## tetragonal lutetium chromium oxide (Lu2CrO6) (space group P42/nnm), temperature: 300
Boltzmann equation in r2SCAN results
average κL at 300 K (BTE, r2SCAN): 4.16 W/mK
lowest directional κL at 300 K (r2SCAN): 2.23 W/mK
ratio of the largest to the smallest principal lattice thermal conductivity at 300 K calculated with r2SCAN: 2.3
mean relative phonon linewidth at 300 K (r2SCAN): 3.3 %
wave-like tunneling fraction of the lattice thermal conductivity at 300 K from the Boltzmann transport equation with r2SCAN: 12.56 %

## orthorhombic magnesium cadmium telluride (Mg2CdTe3) (space group Imm2), temperature: 300
Boltzmann equation in r2SCAN+rVV10 results
average κL at 300 K (BTE, r2SCAN): 5.42 W/mK
lowest principal lattice thermal conductivity at 300 K from the phonon Boltzmann equation with r2SCAN force constants: 4.90 W/mK
ratio of maximum to minimum directional lattice thermal conductivity at 300 K from the Boltzmann transport equation with the r2SCAN functional: 1.27
r2SCAN Boltzmann-equation mean phonon linewidth relative to frequency at 300 K: 1.21 %
wave-like tunneling fraction of the lattice thermal conductivity at 300 K from the Boltzmann transport equation with r2SCAN: 1.02 %